DFT results

| Compound | Space group | System | Method | Result |
|---|---|---|---|---|
| trigonal In2ZrF6 | P-3m1, trigonal | - | a learned potential, harmonic, on a structure that the potential relaxed and DFT didn't | lowest zone-center optical phonon frequency (MLIP, imaginary shown as negative) -10 cm⁻¹; MLIP highest zone-center phonon frequency without the non-analytical correction 616 cm⁻¹; lowest phonon frequency at cell-doubling wavevectors from a machine-learning potential (negative if imaginary) -17 cm⁻¹; upper limit of the phonon spectrum predicted by an ML potential 623 cm⁻¹ |
| rhombohedral Sr4CaAl9 | R-3m, rhombohedral | element: Al | a learned potential, harmonic, on a structure that the potential relaxed and DFT didn't | lowest zone-center optical phonon frequency (MLIP, imaginary shown as negative) 73 cm⁻¹; MLIP highest zone-center phonon frequency without the non-analytical correction 331 cm⁻¹; lowest phonon frequency at cell-doubling wavevectors from a machine-learning potential (negative if imaginary) 36 cm⁻¹; largest imaginary phonon frequency from a machine-learning potential (given as negative, 0 if none) 0 cm⁻¹; upper limit of the phonon spectrum predicted by an ML potential 331 cm⁻¹; average phonon frequency from a machine-learning interatomic potential 171 cm⁻¹ |
| trigonal ScZr3MoTc7 | P3m1, trigonal | - | a learned potential, harmonic, on a structure that the potential relaxed and DFT didn't | lowest zone-center optical phonon frequency (MLIP, imaginary shown as negative) 84 cm⁻¹; MLIP highest zone-center phonon frequency without the non-analytical correction 305 cm⁻¹; lowest phonon frequency at cell-doubling wavevectors from a machine-learning potential (negative if imaginary) 44 cm⁻¹; largest imaginary phonon frequency from a machine-learning potential (given as negative, 0 if none) 0 cm⁻¹; upper limit of the phonon spectrum predicted by an ML potential 305 cm⁻¹; average phonon frequency from a machine-learning interatomic potential 167 cm⁻¹ |
| triclinic CuTaMoO6 | P1, triclinic | - | a learned potential, harmonic, on a structure that the potential relaxed and DFT didn't | lowest zone-center optical phonon frequency (MLIP, imaginary shown as negative) 53 cm⁻¹; MLIP highest zone-center phonon frequency without the non-analytical correction 970 cm⁻¹; lowest phonon frequency at cell-doubling wavevectors from a machine-learning potential (negative if imaginary) 44 cm⁻¹; largest imaginary phonon frequency from a machine-learning potential (given as negative, 0 if none) 0 cm⁻¹; upper limit of the phonon spectrum predicted by an ML potential 972 cm⁻¹; average phonon frequency from a machine-learning interatomic potential 358 cm⁻¹ |